Computed values

[r²SCAN] Y₂NiIr₃Ga₄ (space group #115): calculated band gap = 0.00 eV
[PET-OMat-S (machine-learned potential)] BaSrPbF6 (space group Imm2), -2% uniaxial strain along [100]: volume = 18.3 Å³ per atom
[r²SCAN+rVV10] YIn₃Br₆ (space group #14): nearest neighbours (Y–Br) = 2.79 Å, nearest neighbours (In–Br) = 3.15 Å
[r²SCAN] Zr₄InGeC₂ (space group #187): volume = 17.5 Å³ per atom
[r²SCAN] Rb₂ThF₆ (space group #189) (remark: signs depend on the cell's orientation): second-harmonic coefficient (d11) = -0.46 pm/V
[r²SCAN] Na₃Bi₂InS₆ (space group #12): hole mass (at 2° from a) = 0.48 m_e, hole mass (along b) = 1.1 m_e, hole mass (at 2° from the normal to the ab plane) = 2.2 m_e
[r²SCAN] Sr₂MgPd₃As₄ (space group #115): states at the Fermi level per eV per atom of its element (Sr 4d) = 0.15, states at the Fermi level per eV per atom of its element (Pd 4d) = 0.30, states at the Fermi level per eV per atom of its element (As 4s) = 0.024, states at the Fermi level per eV per atom of its element (As 4p) = 0.37
[vdW-DF3-opt1] Zn₃Ga (space group #2): density of states within about 0.4 eV of the Fermi level = 0.270 states/eV per atom
[r²SCAN] HfSnF6 (space group Fm-3m): electrons per atom (filled shells, Hf 5d) = 1.4, band centre from the valence band top (filled shells, Hf 5d) = -4.75 eV, electrons per atom (filled shells, Sn 5s) = 1.9, band centre from the valence band top (filled shells, Sn 5s) = -2.78 eV, electrons per atom (filled shells, Sn 5p) = 0.6, band centre from the valence band top (filled shells, Sn 5p) = -4.97 eV
[r²SCAN with HSE06 band edges] ZrGe/Si(100) contact: electron barrier = 0.324 eV, hole barrier = 0.795 eV
[r²SCAN+rVV10] SbTeI (space group #12): nearest neighbours (Sb–Te) = 2.84 Å, nearest neighbours (Sb–I) = 3.21 Å
[r²SCAN+rVV10] CsKCd₂P₂ (space group #164): energy above hull = 21 meV/atom, cohesive energy = 2.37 eV/atom, density = 4.30 g/cm³
[r²SCAN] TiSn7O16 (space group Immm), (010) surface, ending in 4 O over TiSn7O8: surface energy = 1.21 J/m²
[DD-r²SCANH with spin-orbit coupling] BaHf(BO3)2 (space group R-3c): excess of the least direct gap over the band gap by DD-r2SCANH = 0.00 eV
[r²SCAN+rVV10] a-Ge₁₀S₁₀Sb₂₈Se₅₂ (remark: a learned potential made the glass): harmonic heat capacity (100 K) = 0.206 J/(g K), harmonic heat capacity (150 K) = 0.243 J/(g K), harmonic heat capacity (200 K) = 0.261 J/(g K), harmonic heat capacity (250 K) = 0.271 J/(g K), harmonic heat capacity (300 K) = 0.277 J/(g K), harmonic heat capacity (400 K) = 0.283 J/(g K)
[r²SCAN] CsEuF3 (space group Pm-3m): electrons per atom (filled shells, F 2p) = 5.6, band centre from the Fermi level (filled shells, F 2p) = -7.64 eV
[r²SCAN+U] double perovskite La₂CoPtO₆: mean phonon frequency (La) = 130 cm-1, mean phonon frequency (Co) = 214 cm-1, mean phonon frequency (Pt) = 190 cm-1, mean phonon frequency (O) = 398 cm-1
[r²SCAN] Sc5Ru4Pb (space group P4/mmm), 99Ru Mössbauer spectrum: mean isomer shift against Ru metal = -0.12 mm/s
[r²SCAN with HSE06 band edges] monoclinic LaTaO₄, point defect F_O, site 4e at 0.16 -0.01 0.14, in the growth that favours it most (remark: further charges may be stable): formation energy with Fermi level at valence band top (charge +1) = -3.72 eV, formation energy with Fermi level at valence band top (charge 0) = 1.09 eV
[r²SCAN+U+rVV10] Ni3Si2O5(OH)4 (space group P31m): barrier to sliding = 2.50 meV/Å², barrier to sliding, at the harder gap if there are two = 2.50 meV/Å²
[r²SCAN+D4] AlGaTe5 (space group I-4): volume = 31.9 Å³ per atom
[r²SCAN] Pd₈SnP₂ (space group #12): plasma frequency = 3.97 eV, rms Fermi velocity = 4.83 ×10⁵ m/s, resistivity times mean free path = 16.1 ×10⁻¹⁶ Ω m², lowest plasma frequency = 3.49 eV, highest plasma frequency = 4.36 eV, resistivity times mean free path along best axis = 14.1 ×10⁻¹⁶ Ω m²
[r²SCAN] HoIn₃ (space group #221), (111) surface, top layer HoIn₃, then HoIn₃: surface energy = 0.70 J/m²
[r²SCAN+rVV10] C₆H₂₀Cl₂N₄O₄S (space group #15): energy above hull = 286 meV/atom, cohesive energy = 3.85 eV/atom, density = 1.60 g/cm³